{"formula": "CeBr₂", "sg": "R3m, #160", "xc": "r2SCAN+rVV10", "hole mass (in the ab plane) [m_e]": 1.5}
{"formula": "La₂ZnCrO₆", "sg": "P1̄, #2", "xc": "r2SCAN+U", "hole mass (at 23° from [10−1]) [m_e]": 4.1, "hole mass (at 21° from b) [m_e]": 5.5, "hole mass (at 2° from [1−11]) [m_e]": 12}
{"formula": "TbDyCu2O4", "sg": "P-3m1", "xc": "r²SCAN", "hole mass (in the ab plane) [m_e]": 2.7, "hole mass (along c) [m_e]": 7.6}
{"formula": "Li₂AgTcCl₈", "sg": "C2/m, #12", "xc": "r²SCAN", "hole mass (along b) [m_e]": 0.21, "hole mass (along c) [m_e]": 0.64}
{"formula": "AlSe", "sg": "P6₃/mmc, #194", "xc": "r2SCAN+rVV10", "hole mass (in the ab plane) [m_e]": 3.2, "hole mass (along c) [m_e]": 0.21}
{"formula": "GdGaGe₂O₇", "sg": "P2₁/c, #14", "xc": "r²SCAN", "hole mass (along a) [m_e]": 2.3, "hole mass (along b) [m_e]": 8.4, "hole mass (normal to the ab plane) [m_e]": 34}
{"formula": "Sr₂GeO₄", "sg": "P2₁/c, #14", "xc": "r²SCAN", "hole mass (at 4° from a) [m_e]": 6.5, "hole mass (along b) [m_e]": 13, "hole mass (at 4° from the normal to the ab plane) [m_e]": 44}
{"formula": "C5H8BrCuF2NO2", "sg": "P21/m", "xc": "r2SCAN+rVV10", "hole mass (at 3° from the normal to the ab plane) [m_e]": 18}
{"formula": "Cs₃Cu₃As₂", "sg": "R3̄m, #166", "xc": "r2SCAN+rVV10", "hole mass (in the ab plane) [m_e]": 1.4, "hole mass (along c) [m_e]": 1.1}
{"formula": "GdCrI₆", "sg": "C2, #5", "xc": "r2SCAN+U+rVV10", "hole mass (at 9° from [101]) [m_e]": 0.78, "hole mass (at 8° from [10−1]) [m_e]": 3.0, "hole mass (along b) [m_e]": 3.5}
{"formula": "RbPO3", "sg": "P21/c", "xc": "r²SCAN", "hole mass (at 22° from [101]) [m_e]": 8.5, "hole mass (along b) [m_e]": 9.5}
{"formula": "AgH₂F₃", "sg": "C2/c, #15", "xc": "r²SCAN", "hole mass (at 12° from the normal to the bc plane) [m_e]": 5.7, "hole mass (along b) [m_e]": 5.8}
{"formula": "PuBr₂Cl₆", "sg": "C2/c, #15", "xc": "r2SCAN+rVV10", "hole mass (along c) [m_e]": 1.5, "hole mass (normal to the bc plane) [m_e]": 47}
{"formula": "NaGdCoWO₆", "sg": "P2₁, #4", "xc": "r2SCAN+U", "hole mass (at 14° from c) [m_e]": 2.9, "hole mass (along b) [m_e]": 7.0, "hole mass (at 14° from the normal to the bc plane) [m_e]": 12}
{"formula": "CaMnInCl₅", "sg": "C2/c, #15", "xc": "r2SCAN+U+rVV10", "hole mass (at 8° from [101]) [m_e]": 1.3, "hole mass (along b) [m_e]": 2.2, "hole mass (at 2° from [10−1]) [m_e]": 8.0}
{"formula": "Sr2LaV3O9", "sg": "C2/m", "xc": "r2SCAN+U", "hole mass (along a) [m_e]": 0.98, "hole mass (along b) [m_e]": 2.6}